Computed values

| Crystal | Space group | Method | Result |
|---|---|---|---|
| Sr₂FeGe₂O₇ | P-42₁m, tetragonal | PBE+U | unit-cell volume (Z = 2) 376.6 Å³ |
| V₂MoSi₂ | P4/mbm, tetragonal | DFT (PBEsol) | unit-cell volume (10 atoms) 132.3 Å³ |
| In2GaAlO4 | P312 | MACE-MPA-0 (machine-learned potential) | unit-cell volume (24 atoms) 310.4 Å³ |
| RuPtAg | P4/nmm, tetragonal | r2SCAN meta-GGA | unit-cell volume (6 atoms) 91.26 Å³ |
| RuCo | P3m1, trigonal | DFT (PBEsol) | unit-cell volume 95.51 Å³; number of atoms in the cell 8 |
| C | Fmmm, orthorhombic | rVV10 | unit-cell volume 71.91 Å³; number of atoms in the cell 8 |
| Pd3Au2Cd | P4/nmm | r2SCAN meta-GGA | unit-cell volume (Z = 2) 197.0 Å³ |
| KSbTe₂ | P4mm, tetragonal | PET-OMat-S (machine-learned potential) | unit-cell volume (4 atoms) 162.4 Å³ |
| GaP | - | DFT (PBEsol) | unit-cell volume 160.6 Å³; number of atoms in the cell 8 |
| Cs2NbBr2Cl4 | I4/mmm | r²SCAN+rVV10 | unit-cell volume 563.2 Å³; number of formula units Z 2 |
| BOF | Cm, monoclinic | r²SCAN+rVV10 | unit-cell volume 65.88 Å³; number of atoms in the cell 6; volume per atom 10.98 Å³ |
| Y₄MgZn₃ | Pmmm, orthorhombic | r2SCAN meta-GGA | unit-cell volume (8 atoms) 190.2 Å³ |
| TmAuW2O8 | P2/c | HSE06 hybrid DFT | unit-cell volume 318.5 Å³; number of formula units Z 2 |
| LiCuHfBr₆ | R3, rhombohedral | r2SCAN meta-GGA | unit-cell volume (hexagonal axes) 761.7 Å³; number of atoms in the cell 27 |
| Hf3GeO8 | Pm-3m | r2SCAN meta-GGA | unit-cell volume (12 atoms) 123.6 Å³; volume per atom 10.30 Å³ |
| CdSe | Fm-3m, cubic | DFT (PBEsol) | unit-cell volume (Z = 4) 177.6 Å³; volume per atom 22.20 Å³ |
| AlAgF₆ | R-3, rhombohedral | DFT (PBEsol) | unit-cell volume (hexagonal axes) 287.6 Å³; number of atoms in the cell 24 |
| α-TeO2 | P41212 | PET-OMat-S (machine-learned potential) | unit-cell volume 189.1 Å³; number of formula units Z 4; volume per atom 15.76 Å³ |
| ZnSiO₃ ilmenite | - | PET-OMAD-S (machine-learned potential) | unit-cell volume (hexagonal axes, Z = 6) 270.3 Å³ |
| β-ZrSi | Cmcm, orthorhombic | DFT-LDA | unit-cell volume (8 atoms) 135.3 Å³ |
| Th₂GeTe | R-3m, rhombohedral | r2SCAN meta-GGA | unit-cell volume (hexagonal axes) 363.5 Å³; number of atoms in the cell 12 |
| Cs2TlAs4P3 | Cc | r²SCAN+rVV10 | unit-cell volume 1309 Å³; number of formula units Z 4; volume per atom 32.72 Å³ |
| HfSi₃O₈ | P3, trigonal | SevenNet-0 (machine-learned potential) | unit-cell volume (12 atoms) 227.4 Å³; volume per atom 18.95 Å³ |
| CrWO₃ | R-3, rhombohedral | r²SCAN+U | unit-cell volume (hexagonal axes, 30 atoms) 305.4 Å³ |
| C₄N₅Se₃ | P-1, triclinic | rVV10 | unit-cell volume (24 atoms) 351.6 Å³ |
| Zn2Ti3Se2S6 | P43212 | r²SCAN+rVV10 | unit-cell volume (Z = 4) 1065 Å³ |
| Tc₂Be₃B | P6₃/mmc, hexagonal | r2SCAN meta-GGA | unit-cell volume 110.4 Å³; number of formula units Z 2 |
| Mg₄La₂PtCu | Amm2, orthorhombic | OFR2 | unit-cell volume 364.2 Å³; number of atoms in the cell 16; volume per atom 22.76 Å³ |
| Sr₄Au₃ | I-43d, cubic | r2SCAN meta-GGA | unit-cell volume (28 atoms) 889.3 Å³ |
| BaTiN₂ | P4/nmm, tetragonal | r²SCAN+rVV10 | unit-cell volume (8 atoms) 126.2 Å³ |
| KMgAlF₆ | F-43m, cubic | r2SCAN meta-GGA | unit-cell volume (36 atoms) 445.3 Å³ |
| TiIr₂ | Fd-3m, cubic | r2SCAN meta-GGA | unit-cell volume (Z = 8) 379.8 Å³ |